Simulation summary

Q: What does r²SCAN give for zirconium copper carbide (Zr3CuC) (space group Cmcm, orthorhombic)?
A: The electronic DOS at the Fermi energy is 0.49 per eV per atom.

Task: estimate the r²SCAN result for intermetallic Sc3Pd4Ga (space group P4/mmm, tetragonal).
Answer: electronic DOS at the Fermi energy 0.54 per eV per atom

Task: estimate the r²SCAN result for barium ruthenium phosphide (BaRu2P2) (space group I4/mmm, tetragonal).
Answer: electronic DOS at the Fermi energy 0.32 per eV per atom

Task: estimate the r²SCAN result for intermetallic BaPt3Ga4 (space group P4/mmm, tetragonal).
Answer: electronic DOS at the Fermi energy 0.43 per eV per atom

Task: estimate the r²SCAN+rVV10 result for strontium copper vanadium telluride (SrCuVTe3) (space group P2_1/m, monoclinic).
Answer: electronic DOS at the Fermi energy 0.47 per eV per atom

Q: What does r²SCAN give for intermetallic Sc2Zn2Ga3 (space group Cmcm, orthorhombic)?
A: The electronic DOS at the Fermi energy is 0.31 per eV per atom.

Task: estimate the r²SCAN result for intermetallic CrPt6Cu5 (space group Immm, orthorhombic).
Answer: electronic DOS at the Fermi energy 0.58 per eV per atom

Q: What does r²SCAN give for intermetallic Ca8Pd2Ag (space group Cm, monoclinic)?
A: The electronic DOS at the Fermi energy is 0.68 per eV per atom.

Q: What does r²SCAN give for intermetallic CaAgAl3 (space group Cmcm, orthorhombic)?
A: The electronic DOS at the Fermi energy is 0.33 per eV per atom.

Q: What does r²SCAN give for lead platinum oxide (PbPt2O4) (space group P-1, triclinic)?
A: The electronic DOS at the Fermi energy is 0.35 per eV per atom.

Task: estimate the r²SCAN result for intermetallic HfRhIrIn (space group I-4m2, tetragonal).
Answer: electronic DOS at the Fermi energy 0.23 per eV per atom

Task: estimate the r²SCAN result for intermetallic ScCuAuGa (space group F-43m, cubic).
Answer: electronic DOS at the Fermi energy 0.34 per eV per atom

Task: estimate the r²SCAN result for tantalum tungsten silicide (TaWSi) (space group Pnma, orthorhombic).
Answer: electronic DOS at the Fermi energy 0.53 per eV per atom

Q: What does r²SCAN give for intermetallic Sc4CuZn2Al (space group R-3m, rhombohedral)?
A: The electronic DOS at the Fermi energy is 0.60 per eV per atom.

Task: estimate the r²SCAN+rVV10 result for Dy4BIBr4 (space group C2/m, monoclinic).
Answer: electronic DOS at the Fermi energy 0.38 per eV per atom

Task: estimate the r²SCAN result for Ti5PdZn2 (space group I4/mmm).
Answer: electronic DOS at the Fermi energy 0.91 per eV per atom